DFT results

Calculations on IrRh2Ni in No. 139 with r²SCAN + spin-orbit coupling yield a MAE per unit volume of 1.52 MJ/m³ and a magnetic anisotropy energy (MAE) of 0.50 meV per magnetic atom.
Calculations on Ta2Nb3Fe in Cmmm with r²SCAN + spin-orbit coupling yield a MAE per unit volume of 2.03 MJ/m³ and a magnetic anisotropy energy (MAE) of 1.3 meV per magnetic atom.
Calculations on IrCo5Zr6 in No. 65 with r²SCAN + spin-orbit coupling yield a MAE per unit volume of 0.29 MJ/m³, a magnetic anisotropy energy (MAE) of 0.074 meV per magnetic atom, an anisotropy field of 2.2 T, a magnetic hardness parameter √(K/(μ₀M_s²)) of 1.79, an upper bound on (BH)_max of 23 kJ/m³ and a net spin magnetization of 0.34 T.
With r²SCAN + spin-orbit coupling, we obtain for GaCo3Zr2 in No. 194 a MAE per unit volume of -1.81 MJ/m³ and a magnetic anisotropy energy (MAE) of -0.33 meV per magnetic atom.
With r²SCAN + spin-orbit coupling, we obtain for C18H12Br2MnN6 in P-1 a MAE per unit volume of 0.082 MJ/m³ and a magnetic anisotropy energy (MAE) of 0.23 meV per magnetic atom.
Calculations on AlPt9V2 in No. 123 with r²SCAN + spin-orbit coupling yield a MAE per unit volume of 2.33 MJ/m³ and a magnetic anisotropy energy (MAE) of 1.3 meV per magnetic atom.
Calculations on bismuth ferrite (BiFeO3) in No. 15 with r²SCAN + spin-orbit coupling yield a MAE per unit volume of 0.092 MJ/m³ and a magnetic anisotropy energy (MAE) of 0.036 meV per magnetic atom.
With r²SCAN + spin-orbit coupling, we obtain for LaCo3Ni2 in P6/mmm a MAE per unit volume of 2.32 MJ/m³, a magnetic anisotropy energy (MAE) of 0.41 meV per magnetic atom, an anisotropy field of 8.4 T, a magnetic hardness parameter √(K/(μ₀M_s²)) of 2.47, an upper bound on (BH)_max of 95 kJ/m³ and a net spin magnetization of 0.69 T.
With r²SCAN + spin-orbit coupling, we obtain for VSc2Te4 in No. 8 a MAE per unit volume of 0.11 MJ/m³ and a magnetic anisotropy energy (MAE) of 0.13 meV per magnetic atom.
Calculations on VMoMn4 in C2 with r²SCAN + spin-orbit coupling yield a MAE per unit volume of 1.41 MJ/m³ and a magnetic anisotropy energy (MAE) of 0.14 meV per magnetic atom.
Calculations on MnCr2GeN in No. 140 with r²SCAN + spin-orbit coupling yield a MAE per unit volume of -0.65 MJ/m³, a magnetic anisotropy energy (MAE) of -0.080 meV per magnetic atom and a net spin magnetization of 0.18 T.
With r²SCAN + spin-orbit coupling, we obtain for AuNiMn4N2 in No. 187 a MAE per unit volume of 1.92 MJ/m³ and a magnetic anisotropy energy (MAE) of 0.28 meV per magnetic atom.